With r²SCAN, we obtain for the NiIn-based alloy with site fractions of 6/12 Cu on the Ni sublattice and 5/12 Zn on the In sublattice (remark: it fails the test of stability) a volume change relative to the constituent elements of 0.221 %, a formation enthalpy ΔH_f of -0.110 eV/atom and an energy relative to competing phases of 0.059 eV/atom.
Calculations on the Fe₃Ga intermetallic with r²SCAN yield a volume change relative to the constituent elements of -11.4 %, a formation enthalpy ΔH_f of -48.8 kJ/mol, an energy relative to competing phases of -28.8 kJ/mol, a Young's modulus E of 162 GPa, a bulk modulus (K) of 173 GPa and a shear modulus (μ) of 60 GPa.
Calculations on Ag₉In₄ with 7 of 36 Ag atoms replaced by Pt with r²SCAN (remark: it fails the test of stability) yield a volume change relative to the constituent elements of -6.35 %, a formation enthalpy ΔH_f of -0.172 eV/atom and an energy relative to competing phases of 0.080 eV/atom.
With r²SCAN, we obtain for Pd₂Al with 2 of 8 Al atoms replaced by Sn a volume change relative to the constituent elements of -7.72 %, a formation enthalpy ΔH_f of -0.767 eV/atom and an energy relative to competing phases of 0.0064 eV/atom.
Calculations on the Cu₇In₃-based alloy with site fractions of 8/28 Zn on the Cu sublattice and 4/12 Pb on the In sublattice with r²SCAN (remark: it fails the test of stability) yield a volume change relative to the constituent elements of -6.01 %, a formation enthalpy ΔH_f of 0.0389 eV/atom and an energy relative to competing phases of 0.0996 eV/atom.
Calculations on the Ni₃Sn₂-based alloy with site fractions of 1/12 Cu on the Ni sublattice and 1/8 Zn on the Sn sublattice with r²SCAN yield a volume change relative to the constituent elements of -12.2 %, a formation enthalpy ΔH_f of -0.230 eV/atom and an energy relative to competing phases of 0.022 eV/atom.
Calculations on Pd₅Al₃ with 8 of 20 Pd atoms replaced by Ag with r²SCAN (remark: it fails the test of stability) yield a volume change relative to the constituent elements of -5.53 %, a formation enthalpy ΔH_f of -0.5717 eV/atom and an energy relative to competing phases of 0.1284 eV/atom.
With r²SCAN, we obtain for the CuAl₂ intermetallic a volume change relative to the constituent elements of -0.16 %, a formation enthalpy ΔH_f of -46.23 kJ/mol, an energy relative to competing phases of 0.33 kJ/mol, a Young's modulus E of 115.200 GPa, a bulk modulus (K) of 114.3 GPa and a shear modulus (μ) of 43.3 GPa.
Calculations on the AgIn-based alloy with site fractions of 5/10 Ni on the Ag sublattice and 1/10 Bi on the In sublattice with r²SCAN (remark: it fails the test of stability) yield a volume change relative to the constituent elements of -8.89 %, a formation enthalpy ΔH_f of -0.0216 eV/atom and an energy relative to competing phases of 0.13 eV/atom.
With r²SCAN, we obtain for the Au₅Sn-based alloy with site fractions of 10/20 Cu on the Au sublattice and 2/4 Zn on the Sn sublattice a volume change relative to the constituent elements of -2.99 %, a formation enthalpy ΔH_f of -0.0639 eV/atom and an energy relative to competing phases of 0.037 eV/atom.
Calculations on Cu₁₀Sb₃ with 2 of 6 Sb atoms replaced by Pb with r²SCAN yield a volume change relative to the constituent elements of -9.36 %, a formation enthalpy ΔH_f of 0.1170 eV/atom and an energy relative to competing phases of 0.1170 eV/atom.
Calculations on Ni₃In with 2 of 6 In atoms replaced by Sb with r²SCAN yield a volume change relative to the constituent elements of -15.7 %, a formation enthalpy ΔH_f of -0.0802 eV/atom and an energy relative to competing phases of 0.036 eV/atom.
Calculations on AgIn with 2 of 10 In atoms replaced by Ga with r²SCAN (remark: it fails the test of stability) yield a volume change relative to the constituent elements of -4.62 %, a formation enthalpy ΔH_f of 0.0247 eV/atom and an energy relative to competing phases of 0.070 eV/atom.
With r²SCAN, we obtain for the Ni₃In₇-based alloy with site fractions of 1/6 Au on the Ni sublattice and 6/14 Pb on the In sublattice (remark: it fails the test of stability) a volume change relative to the constituent elements of -6.90 %, a formation enthalpy ΔH_f of -0.0305 eV/atom and an energy relative to competing phases of 0.13 eV/atom.
Calculations on AgIn with Zn on 3 of 10 Ag sites with r²SCAN (remark: it fails the test of stability) yield a volume change relative to the constituent elements of -1.33 %, a formation enthalpy ΔH_f of 0.0294 eV/atom and an energy relative to competing phases of 0.072 eV/atom.
With r²SCAN, we obtain for the NiGa-based alloy with site fractions of 2/10 Au on the Ni sublattice and 1/10 Sn on the Ga sublattice (remark: it fails the test of stability) a volume change relative to the constituent elements of -14.5 %, a formation enthalpy ΔH_f of -0.225 eV/atom and an energy relative to competing phases of 0.15 eV/atom.
With r²SCAN, we obtain for Ni2In3 with Cu on 1 of 8 Ni sites a volume change relative to the constituent elements of -11.3 %, a formation enthalpy ΔH_f of -0.203 eV/atom and an energy relative to competing phases of -0.0020 eV/atom.
Calculations on the AuZn-based alloy with site fractions of 3/10 Pt on the Au sublattice and 1/10 Sn on the Zn sublattice with r²SCAN (remark: it fails the test of stability) yield a volume change relative to the constituent elements of -3.17 %, a formation enthalpy ΔH_f of -0.2932 eV/atom and an energy relative to competing phases of 0.0546 eV/atom.
With r²SCAN, we obtain for AgIn₂ with 1 of 8 Ag atoms replaced by Pd a volume change relative to the constituent elements of -4.61 %, a formation enthalpy ΔH_f of -0.0924 eV/atom and an energy relative to competing phases of 0.0098 eV/atom.
With r²SCAN, we obtain for Ni₃Sn with 3 of 6 Sn atoms replaced by In a volume change relative to the constituent elements of -13.9 %, a formation enthalpy ΔH_f of -0.110 eV/atom and an energy relative to competing phases of 0.029 eV/atom.
With r²SCAN, we obtain for the CuSn-based alloy with site fractions of 3/10 Pt on the Cu sublattice and 1/10 Zn on the Sn sublattice a volume change relative to the constituent elements of -3.07 %, a formation enthalpy ΔH_f of -0.2282 eV/atom and an energy relative to competing phases of 0.0331 eV/atom.
With r²SCAN, we obtain for the Cu₆Sn₅-based alloy with site fractions of 5/12 Au on the Cu sublattice and 2/10 Sb on the Sn sublattice a volume change relative to the constituent elements of -3.85 %, a formation enthalpy ΔH_f of -0.0677 eV/atom and an energy relative to competing phases of 0.0375 eV/atom.
With r²SCAN, we obtain for the Pt₂Sn₃-based alloy with site fractions of 4/8 Au on the Pt sublattice and 6/12 Al on the Sn sublattice (remark: it fails the test of stability) a volume change relative to the constituent elements of 2.54 %, a formation enthalpy ΔH_f of -0.5620 eV/atom and an energy relative to competing phases of 0.0695 eV/atom.
With r²SCAN, we obtain for the AuGa₂-based alloy with site fractions of 2/7 Ni on the Au sublattice and 3/14 Zn on the Ga sublattice a volume change relative to the constituent elements of 0.720 %, a formation enthalpy ΔH_f of -0.250 eV/atom and an energy relative to competing phases of 0.015 eV/atom.